Q: What does r2SCAN+rVV10 give for CuP4Se4I [Cmce]?
A: The P–P nearest-neighbor distance is 2.21 Å, the nearest-neighbour Cu–P distance is 2.23 Å, the nearest-neighbour P–Se distance is 2.26 Å and the nearest-neighbour Cu–I distance is 2.62 Å.

Q: What does r2SCAN meta-GGA give for VRhAs [P$\bar{6}$2m]?
A: The nearest-neighbour Rh–As distance is 2.40 Å and the nearest-neighbour V–As distance is 2.61 Å.

Q: What does r2SCAN+rVV10 give for RbAuThS$_3$ [Cmcm]?
A: The nearest-neighbour Au–S distance is 2.44 Å, the nearest-neighbour Th–S distance is 2.80 Å and the nearest-neighbour Rb–S distance is 3.31 Å.

Q: What does r2SCAN meta-GGA give for Sc$_4$MgRh$_2$Pd [R$\bar{3}$m]?
A: The nearest-neighbour Sc–Pd distance is 2.76 Å, the nearest-neighbour Sc–Rh distance is 2.81 Å and the nearest-neighbour Sc–Mg distance is 2.90 Å.

Q: What does r2SCAN meta-GGA give for Ca$_2$Pt$_3$CuSb$_4$ [P$\bar{4}$m2]?
A: The nearest-neighbour Pt–Sb distance is 2.60 Å, the nearest-neighbour Cu–Sb distance is 2.67 Å and the nearest-neighbour Ca–Sb distance is 3.39 Å.

Task: estimate the r2SCAN meta-GGA result for Al$_2$GeSe$_4$ [Cccm].
Answer: nearest-neighbour Al–Se distance 2.39 Å and nearest-neighbour Ge–Se distance 3.07 Å

Q: What does r2SCAN meta-GGA give for Tb$_2$ErTm$_3$ [C2/c]?
A: The Tb–Tb nearest-neighbor distance is 3.51 Å, the nearest-neighbour Tb–Tm distance is 3.51 Å, the Tm–Tm nearest-neighbor distance is 3.52 Å and the nearest-neighbour Er–Tm distance is 3.53 Å.

Q: What does r2SCAN meta-GGA give for Y$_5$Fe$_2$ [C2/c]?
A: The nearest-neighbour Y–Fe distance is 2.79 Å.

Task: estimate the r2SCAN meta-GGA result for LaMnAuGe$_2$ [I$\bar{4}$m2].
Answer: Ge–Ge nearest-neighbor distance 2.52 Å, nearest-neighbour Au–Ge distance 2.61 Å, nearest-neighbour Mn–Ge distance 2.61 Å and nearest-neighbour La–Ge distance 3.31 Å

Q: What does r2SCAN+rVV10 give for LaMgSb$_2$ [P4/nmm]?
A: The nearest-neighbour Mg–Sb distance is 2.92 Å, the Sb–Sb nearest-neighbor distance is 3.15 Å and the nearest-neighbour La–Sb distance is 3.31 Å.

Task: estimate the r2SCAN meta-GGA result for YHfPt$_4$Ga$_2$ [P$\bar{6}$m2].
Answer: nearest-neighbour Pt–Ga distance 2.57 Å, nearest-neighbour Hf–Pt distance 2.84 Å and nearest-neighbour Y–Pt distance 2.94 Å

Q: What does r2SCAN meta-GGA give for Tl$_3$Sc$_2$PuS$_6$ [C2/m]?
A: The nearest-neighbour Sc–S distance is 2.61 Å, the nearest-neighbour Pu–S distance is 2.78 Å and the nearest-neighbour Tl–S distance is 3.14 Å.